First-principles data

Within hybrid DFT (HSE06), HgGa$_{4}$Sb$_{4}$Te (No. 160) (temperature: 300) (remark: k-mesh untested) is found to have a lattice thermal conductivity in its best direction at 300 K by the Boltzmann equation in HSE06 of 5.92 W/(m K), a mean lattice thermal conductivity with one isotope of each element at 300 K by the Boltzmann equation in HSE06 of 4.64 W/(m K), a lattice thermal conductivity along a at 300 K by the Boltzmann equation in HSE06 of 5.92 W/(m K), a lattice thermal conductivity along b at 300 K by the Boltzmann equation in HSE06 of 5.92 W/(m K) and a lattice thermal conductivity along c at 300 K by the Boltzmann equation in HSE06 of 1.86 W/(m K).
BeAl$_{2}$SiN$_{4}$ (No. 121) was studied in hybrid DFT (HSE06), where its lattice thermal conductivity in its best direction at 300 K by the Boltzmann equation in HSE06 equals 126.63 W/(m K).